compound	symmetry	system	functional	result
triclinic CaAg2ZnF8	P-1, no. 2	at 300 kelvin	DFT (r2SCAN)	ω at 50% κph accumulation 84 cm⁻¹; ω at 90% κph accumulation 308 cm⁻¹
β-SnB4O7	-	at 600 kelvin	DFT (r2SCAN)	ω at 50% κph accumulation 267 cm⁻¹; ω at 90% κph accumulation 673 cm⁻¹
orthorhombic Ca2Si	-	at 300 kelvin	DFT (r2SCAN)	ω at 50% κph accumulation 64 cm⁻¹; ω at 90% κph accumulation 188 cm⁻¹
orthorhombic ZrO2	Pnma, no. 62	at 300 kelvin	DFT (r2SCAN)	ω at 50% κph accumulation 81 cm⁻¹; ω at 90% κph accumulation 232 cm⁻¹
Mn3SiO4F2	Pnma	at 300 K	r2SCAN+U	ω at 50% κph accumulation 65 cm⁻¹; ω at 90% κph accumulation 156 cm⁻¹
sulvanite Cu3NbTe4	-	at 300 kelvin	r2SCAN+rVV10	ω at 50% κph accumulation 35 cm⁻¹; ω at 90% κph accumulation 63 cm⁻¹
orthorhombic Sr3ScP3	Pnma, no. 62	at 300 kelvin	r2SCAN+rVV10	ω at 50% κph accumulation 48 cm⁻¹; ω at 90% κph accumulation 135 cm⁻¹
orthorhombic Ca3PbH2	Cmcm, no. 63	at 300 kelvin	DFT (r2SCAN)	ω at 50% κph accumulation 35 cm⁻¹; ω at 90% κph accumulation 181 cm⁻¹
antifluorite K2Te	-	at 300 kelvin	r2SCAN+rVV10	ω at 50% κph accumulation 34 cm⁻¹; ω at 90% κph accumulation 98 cm⁻¹
SrGeOS2	P212121	at 600 K	DFT (r2SCAN)	ω at 50% κph accumulation 38 cm⁻¹; ω at 90% κph accumulation 274 cm⁻¹
trigonal AgPtIrO6	P-31c, no. 163	at 600 kelvin	DFT (r2SCAN)	ω at 50% κph accumulation 62 cm⁻¹; ω at 90% κph accumulation 144 cm⁻¹
FrZnI3	Cmc21	at 300 K	r2SCAN+rVV10	ω at 50% κph accumulation 18 cm⁻¹; ω at 90% κph accumulation 69 cm⁻¹
trigonal ordered Ge0.75Si0.25O2	P3221, no. 154	at 300 kelvin	DFT (r2SCAN)	ω at 50% κph accumulation 49 cm⁻¹; ω at 90% κph accumulation 145 cm⁻¹
rhombohedral SrBi2Te4	R-3m, no. 166	at 300 kelvin	r2SCAN+rVV10	ω at 50% κph accumulation 30 cm⁻¹; ω at 90% κph accumulation 71 cm⁻¹
hexagonal La3MnFeS7	P63, no. 173	at 300 kelvin	DFT (r2SCAN)	ω at 50% κph accumulation 35 cm⁻¹; ω at 90% κph accumulation 93 cm⁻¹
monoclinic Cu2MgSiTeSe3	Cm, no. 8	at 300 kelvin	DFT (r2SCAN)	ω at 50% κph accumulation 29 cm⁻¹; ω at 90% κph accumulation 73 cm⁻¹
YPS4	I41/acd	at 600 K	DFT (r2SCAN)	ω at 50% κph accumulation 33 cm⁻¹; ω at 90% κph accumulation 72 cm⁻¹
monoclinic SnMoO2	P2/c, no. 13	at 600 kelvin	r2SCAN+U+rVV10	ω at 50% κph accumulation 79 cm⁻¹; ω at 90% κph accumulation 238 cm⁻¹
monoclinic La3YSc4O12	Pm, no. 6	at 300 kelvin	DFT (r2SCAN)	ω at 50% κph accumulation 54 cm⁻¹; ω at 90% κph accumulation 223 cm⁻¹
orthorhombic Ho(TeO3)Cl	Pnma, no. 62	at 300 kelvin	DFT (r2SCAN)	ω at 50% κph accumulation 41 cm⁻¹; ω at 90% κph accumulation 165 cm⁻¹
monoclinic Pt(NO3)2	P21/c, no. 14	at 300 kelvin	r2SCAN+rVV10	ω at 50% κph accumulation 42 cm⁻¹
monoclinic Y2Ti2O7	C2/m, no. 12	at 300 kelvin	DFT (r2SCAN)	ω at 50% κph accumulation 63 cm⁻¹; ω at 90% κph accumulation 317 cm⁻¹
Ca3GaN3	P63/m	at 600 K	DFT (r2SCAN)	ω at 50% κph accumulation 66 cm⁻¹; ω at 90% κph accumulation 188 cm⁻¹
monoclinic HfTi2Ni3PdAs4	Pm, no. 6	at 600 kelvin	DFT (r2SCAN)	ω at 50% κph accumulation 46 cm⁻¹; ω at 90% κph accumulation 93 cm⁻¹